Computed values

Formula  Space group  Functional  Result
rutile-type rhodium(IV) oxide  -  r2SCAN meta-GGA  ⟨q_Bader⟩(Rh) 1.71 e; ⟨q_Bader⟩(O) -0.85 e
FePt9Sn2  P4/mmm  r2SCAN meta-GGA  ⟨q_Bader⟩(Fe) 1.08 e; ⟨q_Bader⟩(Pt) -0.40 e; ⟨q_Bader⟩(Sn) 1.24 e
V-Rh-Zn compound VRhZn  P4/nmm, no. 129  r2SCAN meta-GGA  ⟨q_Bader⟩(V) 0.72 e; ⟨q_Bader⟩(Rh) -0.94 e; ⟨q_Bader⟩(Zn) 0.22 e
BaPd4BiP2  P4/mmm  r2SCAN meta-GGA  ⟨q_Bader⟩(Ba) 1.39 e; ⟨q_Bader⟩(Pd) -0.25 e; ⟨q_Bader⟩(Bi) 0.51 e; ⟨q_Bader⟩(P) -0.45 e
KBiW2O8  C2/c  r2SCAN meta-GGA  ⟨q_Bader⟩(K) 0.89 e; ⟨q_Bader⟩(Bi) 2.14 e; ⟨q_Bader⟩(W) 3.07 e; ⟨q_Bader⟩(O) -1.15 e
PaRh2Pt  P4/mmm  r2SCAN meta-GGA  ⟨q_Bader⟩(Pa) 1.72 e; ⟨q_Bader⟩(Rh) -0.44 e; ⟨q_Bader⟩(Pt) -0.84 e
Mn1 O6 Sb1 Zn2  P1, no. 1  r²SCAN+U  ⟨q_Bader⟩(Zn) 1.36 e; ⟨q_Bader⟩(Mn) 1.88 e; ⟨q_Bader⟩(Sb) 3.05 e; ⟨q_Bader⟩(O) -1.28 e
La-Ag-Sn compound La₃AgSn₃  C2/m, no. 12  r2SCAN meta-GGA  ⟨q_Bader⟩(La) 1.36 e; ⟨q_Bader⟩(Ag) -0.65 e; ⟨q_Bader⟩(Sn) -1.14 e
Ca1 Cu3 Ga2 O12 Ta2  Pn3̄, no. 201  r²SCAN+U  ⟨q_Bader⟩(Ca) 1.61 e; ⟨q_Bader⟩(Cu) 1.22 e; ⟨q_Bader⟩(Ga) 2.05 e; ⟨q_Bader⟩(Ta) 3.01 e; ⟨q_Bader⟩(O) -1.28 e
RbK2GaSb2  Ibam  r²SCAN+rVV10  ⟨q_Bader⟩(Rb) 0.71 e; ⟨q_Bader⟩(K) 0.76 e; ⟨q_Bader⟩(Ga) 0.25 e; ⟨q_Bader⟩(Sb) -1.24 e
Al2 B1 Bi1 O6  C2/c, no. 15  r2SCAN meta-GGA  ⟨q_Bader⟩(Bi) 2.07 e; ⟨q_Bader⟩(Al) 2.57 e; ⟨q_Bader⟩(B) 2.45 e; ⟨q_Bader⟩(O) -1.61 e
Br2 Mo2 S1  Cmcm, no. 63  r²SCAN+rVV10  ⟨q_Bader⟩(Mo) 0.95 e; ⟨q_Bader⟩(S) -0.91 e; ⟨q_Bader⟩(Br) -0.49 e
NiPd3Al4  P4/mmm  r2SCAN meta-GGA  ⟨q_Bader⟩(Ni) -1.76 e; ⟨q_Bader⟩(Pd) -1.81 e; ⟨q_Bader⟩(Al) 1.80 e
In1 O6 Sr2 Te1  P2₁/c, no. 14  r2SCAN meta-GGA  ⟨q_Bader⟩(Sr) 1.64 e; ⟨q_Bader⟩(In) 1.89 e; ⟨q_Bader⟩(Te) 2.86 e; ⟨q_Bader⟩(O) -1.34 e
ordered SrMg₀.₈Zn₀.₂  P4/mmm, no. 123  r2SCAN meta-GGA  ⟨q_Bader⟩(Sr) 1.15 e; ⟨q_Bader⟩(Mg) -1.08 e; ⟨q_Bader⟩(Zn) -1.42 e
Ba-Pd-Ag compound Ba₄PdAg₃  Pmm2, no. 25  r2SCAN meta-GGA  ⟨q_Bader⟩(Ba) 1.12 e; ⟨q_Bader⟩(Pd) -1.31 e; ⟨q_Bader⟩(Ag) -1.06 e
Y-Rh-Zn compound Y₂Rh₃Zn  R3̄m, no. 166  r2SCAN meta-GGA  ⟨q_Bader⟩(Y) 1.59 e; ⟨q_Bader⟩(Rh) -1.07 e; ⟨q_Bader⟩(Zn) 0.03 e
RbBaInAs2  C2/m  r²SCAN+rVV10  ⟨q_Bader⟩(Rb) 0.73 e; ⟨q_Bader⟩(Ba) 1.28 e; ⟨q_Bader⟩(In) 0.65 e; ⟨q_Bader⟩(As) -1.33 e
Au-Zn compound Au₅Zn  P4/mmm, no. 123  r2SCAN meta-GGA  ⟨q_Bader⟩(Au) -0.13 e; ⟨q_Bader⟩(Zn) 0.65 e
LaAu3Zn2  Cmcm  r2SCAN meta-GGA  ⟨q_Bader⟩(La) 1.70 e; ⟨q_Bader⟩(Au) -0.83 e; ⟨q_Bader⟩(Zn) 0.39 e
orthorhombic strontium cerium oxide  -  r2SCAN meta-GGA  ⟨q_Bader⟩(Sr) 1.61 e; ⟨q_Bader⟩(Ce) 2.32 e; ⟨q_Bader⟩(O) -1.31 e
La2YPt4Ge3  P-4m2  r2SCAN meta-GGA  ⟨q_Bader⟩(La) 1.63 e; ⟨q_Bader⟩(Y) 1.64 e; ⟨q_Bader⟩(Pt) -1.22 e; ⟨q_Bader⟩(Ge) 0.00 e
Ni-Pd-Pt compound NiPd₇Pt₄  P3̄m1, no. 164  r2SCAN meta-GGA  ⟨q_Bader⟩(Ni) 0.35 e; ⟨q_Bader⟩(Pd) 0.02 e; ⟨q_Bader⟩(Pt) -0.12 e
Y-Rh-Ga compound Y₂Rh₅Ga₄  Fmmm, no. 69  r2SCAN meta-GGA  ⟨q_Bader⟩(Y) 1.82 e; ⟨q_Bader⟩(Rh) -0.92 e; ⟨q_Bader⟩(Ga) 0.24 e